First-principles data

We ran rev-vdW-DF2 on Ge$_{2}$ScSbTe$_{5}$ in Cm, No. 8 and found that its unit cell volume is 557.7 Å³ and its number of formula units Z is 2.

We ran HSE06+D3 on Bi$_{2}$Sn$_{2}$S$_{5}$ in P$\bar{3}$m1, No. 164 and found that its unit cell volume (Z = 1) is 217.8 Å³.